## SrCaPt2Cd (Imm2)
SCAN+rVV10 results
unit-cell volume: 229.6 Å³
number of formula units Z: 2